Q: What does r2SCAN give for ThOs₂Sn [#225]?
A: The conventional cell volume is 317.4 Å³ and the number of atoms in the cell is 16.

Task: estimate the MACE-MPA-0 (machine-learned potential) result for Ag2HgGeTe4 [I-4].
Answer: conventional cell volume 539.1 Å³ and number of atoms in the cell 16

Task: estimate the PBEsol result for Ni₅AuInCo [#71].
Answer: conventional cell volume 198.3 Å³ and number of atoms in the cell 16

Task: estimate the r2SCAN result for Hf₅Zr₃N₈O₄ [#44].
Answer: conventional cell volume 699.1 Å³, number of atoms in the cell 40 and volume per atom 17.48 Å³

Q: What does PET-OMat-S (machine-learned potential) give for Ta₂RhAu₃ [#6]?
A: The conventional cell volume is 101.8 Å³ and the number of atoms in the cell is 6.

Q: What does PBE0 give for IrSi3 [P63mc]?
A: The conventional cell volume (Z = 2) is 121.6 Å³.

Q: What does PBEsol give for Li₂VNbO₆ [#146]?
A: The conventional cell volume (hexagonal axes) is 298.3 Å³ and the number of atoms in the cell is 30.

Task: estimate the PBE+D3 result for MgCd₂Te₃ [#119].
Answer: conventional cell volume 418.4 Å³, number of formula units Z 2 and volume per atom 34.86 Å³

Task: estimate the r2SCAN result for Sr2ZnF2 [I4/mmm].
Answer: conventional cell volume (10 atoms) 228.1 Å³

Q: What does r2SCAN give for CaYAlTiO₆ [#4]?
A: The conventional cell volume is 213.0 Å³ and the number of atoms in the cell is 20.

Task: estimate the PET-OMAD-S (machine-learned potential) result for ZrNb₅C₄ [#156].
Answer: conventional cell volume 135.3 Å³ and number of atoms in the cell 10

Q: What does MACE-MPA-0 (machine-learned potential) give for ZnIn₂SnO₆ [#146]?
A: The conventional cell volume (hexagonal axes) is 375.2 Å³ and the number of atoms in the cell is 30.

Task: estimate the PET-OMat-S (machine-learned potential) result for W3Cr2 [P4/mmm].
Answer: conventional cell volume (10 atoms) 143.7 Å³

Task: estimate the PBEsol result for BiGaTeO₆ [#149].
Answer: conventional cell volume 115.8 Å³ and number of formula units Z 1

Q: What does r2SCAN give for Co₂Sn₃Ge [#224]?
A: The conventional cell volume is 218.8 Å³ and the number of formula units Z is 2.

Task: estimate the HSE12s+SOC result for Au2GeSe3 [Imm2].
Answer: conventional cell volume 301.4 Å³, number of formula units Z 2 and volume per atom 25.11 Å³